First-principles data

We ran r2SCAN+rVV10 with HSE06 band edges on a film of magnesium germanium phosphide (110) on RbSmS<sub>2</sub> (10-11) (remark: 4f levels left out) and found that its valence band lineup (film measured from the substrate) is 1.03 eV and its conduction band lineup (film measured from the substrate) is 0.03 eV. When a film of beryllium telluride (110) on strontium hafnate (001) is calculated with r2SCAN+rVV10 with HSE06 band edges, the valence band lineup (film measured from the substrate) is 3.30 eV and the conduction band lineup (film measured from the substrate) is -0.0603 eV. We ran r2SCAN+rVV10 with HSE06 band edges on a film of InGaP<sub>2</sub> (100) [zincblende (110)] on zinc germanium arsenide (110) (remark: not checked against measurements) and found that its valence band lineup (film measured from the substrate) is -0.47 eV and its conduction band lineup (film measured from the substrate) is 0.29 eV. We ran r2SCAN+rVV10 with HSE06 band edges on a film of RuGa<sub>2</sub> (001) on magnesium stannide (111) and found that its valence band lineup (film measured from the substrate) is 0.299 eV and its conduction band lineup (film measured from the substrate) is 0.848 eV.